DFT results

According to r2SCAN with HSE06 band edges, antisite In on the Mo sublattice in tetragonal In₂MoO₆ (space group P4₂/mnm) has a transition level above valence band (0/-1) of 0.97 eV, a transition level below conduction band (0/-1) of 1.34 eV, a transition level above valence band (-1/-2) of 0.99 eV, a transition level below conduction band (-1/-2) of 1.32 eV, a transition level above valence band (-2/-3) of 1.39 eV and a transition level below conduction band (-2/-3) of 0.93 eV.
At the r2SCAN+rVV10 with HSE06 band edges level, H in an interstitial position in rhombohedral Bi₂Se₂S (space group R3m) shows a transition level above valence band (+1/0) of 1.11 eV and a transition level below conduction band (+1/0) of 0.00 eV.
According to HSE, Ba replacing Rb in orthorhombic RbKS (space group Pnma) has a transition level above valence band (+1/0) of 3.33 eV and a transition level below conduction band (+1/0) of 0.07 eV.
According to DD-RSH-CAM, Si on In's site in ZnInGaO4 (space group R3m) (remark: further charges may be stable) has a transition level above valence band (+1/0) of 4.44 eV and a transition level below conduction band (+1/0) of 0.03 eV.
At the r2SCAN+rVV10 with HSE06 band edges level, F replacing Te in monoclinic Ag₂HgSnTe₃S (space group Cm) (site at 0.64 0 0.19, multiplicity 2, Wyckoff letter a) shows a transition level above valence band (+1/0) of 0.55 eV and a transition level below conduction band (+1/0) of 0.01 eV.
According to DD-RSH-CAM, a Sb self-interstitial in orthorhombic Sb₂Se₃ (space group Pnma) has a transition level above valence band (+3/+1) of 0.59 eV, a transition level below conduction band (+3/+1) of 0.79 eV, a transition level above valence band (+1/-1) of 1.08 eV and a transition level below conduction band (+1/-1) of 0.30 eV.
According to HSE, Li replacing Cd in wurtzite-stannite Cu₂CdGeS₄ has a transition level above valence band (0/-1) of 0.09 eV and a transition level below conduction band (0/-1) of 1.59 eV.
At the HSE level, Ti replacing Nb in cubic Ba₂AlNbO₆ (space group Fm-3m) shows a transition level above valence band (+1/-1) of 0.66 eV and a transition level below conduction band (+1/-1) of 3.83 eV.
At the r2SCAN with HSE06 band edges level, F replacing O in triclinic Li₄WO₅ (space group P-1) (2i site at (0.28, 0.01, 0.25)) (remark: further charges may be stable) shows a transition level above valence band (+1/0) of 3.92 eV and a transition level below conduction band (+1/0) of 1.14 eV.
According to HSE, Mg on Cu's site in Cu2CdGeTe3S (space group Cm) has a transition level above valence band (+1/0) of 0.74 eV and a transition level below conduction band (+1/0) of 0.02 eV.
At the DD-RSH-CAM level, Ru replacing C in 4H-SiC (space group P6₃mc) (site at 0 0 0.19, multiplicity 2, Wyckoff letter a) shows a transition level above valence band (+2/+1) of 0.86 eV, a transition level below conduction band (+2/+1) of 2.50 eV, a transition level above valence band (+1/0) of 1.02 eV, a transition level below conduction band (+1/0) of 2.33 eV and a transition level below conduction band (0/-1) of 0.33 eV.
At the DD-RSH-CAM level, Ru in an interstitial position in rhombohedral YOF (remark: further charges may be stable) shows a transition level above valence band (+3/+2) of 3.08 eV, a transition level below conduction band (+3/+2) of 5.46 eV, a transition level above valence band (+2/+1) of 5.14 eV and a transition level below conduction band (+2/+1) of 3.39 eV.